Calculated properties

compound; symmetry; case; functional; remark; E_surf [J m-2]
Sc16MnAl47; I4/mmm; (110) surface; r2SCAN; -; 1.46
Mg2(CH2O2N)(BO3); Ama2; (110) surface; r2SCAN+rVV10; perhaps lowered by a distortion; 0.62
Al4RhF15 (10-11) surface; R-3; -; r2SCAN; may be polar; 1.23
RuPSe (100) surface; P21/c; Se termination above Ru; r2SCAN; -; 0.54
ordered Ti3Ge0.5Si0.5 (110) surface; P-4; -; r2SCAN; -; 1.83
Y3ZnIn2 (12-34) surface; P-3m1; -; r2SCAN; -; 1.11
InMo3F12; P21/c; (001) surface; r2SCAN; -; 1.08
Ga6P2As3Sb (010) surface; Cm; 6.0 Å thin film; mBEEF; doubtful: it includes the strain energy of another functional's geometry; 0.64
Mn2RhPb (114) surface; I-4m2; -; r2SCAN; -; 1.02
silver(I) selenite (Ag2SeO3); P21/c; (011) surface; r2SCAN+rVV10; -; 0.47
Pt3AlO2 (10-10) surface; P-3m1; -; r2SCAN; -; 1.61
LiMg2AlO4 (110) surface; Pmc21; -; r2SCAN; -; 1.50
L12 triiron aluminide (110) surface; -; half a plane of Fe termination above FeAl; r2SCAN; -; 2.44
GdAlO3 perovskite; Pnma; (100) surface; r2SCAN; -; 1.66
TcAlGe; P4/nmm; (001) surface; r2SCAN; -; 1.42
Cs2PdBi2; Cmcm; (010) surface; r2SCAN; -; 0.16
(As2)(As4S4); P-4m2; (110) surface; r2SCAN+rVV10; -; 0.10
Hg4TeSeS2 (101) surface; I-42m; half a plane of Te termination above Hg; r2SCAN+rVV10; -; 0.35
Li3Hg (111) surface; Pm-3m; -; r2SCAN; -; 0.60
TiCr2Ni9 (118) surface; I4/mmm; -; r2SCAN; -; 2.47
TaPt2 (001) surface; Pnma; 12.8 Å thin film; HSE06; doubtful: it includes the strain energy of another functional's geometry; 2.19
Zn8Be8Ge15WN32 (111) surface; P-4; -; r2SCAN; -; 1.82
BiOS (001) surface; I4/mmm; -; r2SCAN+D4; may be polar; 0.66
Pr3Co13B2 (10-10) surface; P6/mmm; -; r2SCAN; -; 1.76
K2Ti3Sb2Te2 (0001) surface; P-3m1; -; r2SCAN+rVV10; -; 0.27
Pt4B3; C2/c; (110) surface, ending in B over Pt and Pt; r2SCAN; -; 1.47
BaSr7Ti4Tc4O24; P4/mmm; (111) surface; r2SCAN; may be polar; 1.60
LaHfSbO6; P312; (11-22) surface; r2SCAN; -; 1.13
Mg2CdSeS2 (310) surface; Cmc21; MgCdSeS termination above MgS; r2SCAN+rVV10; -; 0.62
FeB2; Pnma; (110) surface, ending in B over FeB; r2SCAN; -; 2.97
MgNi2Bi4; Cmcm; (001) surface, ending in 2 Bi over MgNi2; r2SCAN+rVV10; -; 0.30
Zr2Co2Sn (100) surface; P4/mbm; 10.6 Å thin film; LDA; doubtful: it includes the strain energy of another functional's geometry; 2.01